Formula & Space group & Functional & Remark & Result \\
\hline
tetragonal silver indium sulfide & - & DFT-PBEsol & - & unit-cell volume (16 atoms) 381.6 Å³ \\
ruthenium monophosphide & Immm, orthorhombic & r²SCAN+SOC & - & unit-cell volume 109.1 Å³; number of formula units Z 4 \\
Cu15B16HSe31S & P1 & r²SCANh & - & unit-cell volume 1069 Å³; number of formula units Z 1 \\
Sc$_{2}$In$_{4}$Te$_{3}$S$_{5}$ & Pm, monoclinic & rev-vdW-DF2 & - & unit-cell volume 388.3 Å³; number of formula units Z 1; volume per atom 27.74 Å³ \\
K$_{3}$Nb$_{2}$AsSe$_{11}$ & Cc, monoclinic & rev-vdW-DF2 & - & unit-cell volume (Z = 4) 1872 Å³ \\
nickel trialuminide & R$\bar{3}$m, rhombohedral & EAM (force field) & doubtful: it relaxed to a cell whose proportions differ from the given one's by over 8% & unit-cell volume (hexagonal axes) 184.2 Å³; number of atoms in the cell 12; volume per atom 15.35 Å³ \\
Mg$_{3}$TaS$_{4}$ & Cmmm, orthorhombic & DFT-PBEsol & - & unit-cell volume 266.4 Å³; number of atoms in the cell 16; volume per atom 16.65 Å³ \\
Cr5Os & P4/mmm & DFT-r2SCAN & - & unit-cell volume 77.22 Å³; number of formula units Z 1 \\
LaYTa$_{2}$O$_{8}$ & P2, monoclinic & DFT-r2SCAN & - & unit-cell volume (Z = 1) 156.9 Å³ \\
Cu$_{3}$ZrTeI$_{5}$ & Cm, monoclinic & r²SCAN+rVV10 & - & unit-cell volume 623.0 Å³; number of formula units Z 2 \\
germanium tetrafluoride & C2/c, monoclinic & r²SCAN+D3(BJ) & - & unit-cell volume 269.8 Å³; number of formula units Z 4 \\
Cs$_{2}$GeCl$_{4}$ & Cmcm, orthorhombic & r²SCAN+rVV10 & - & unit-cell volume 949.5 Å³; number of formula units Z 4 \\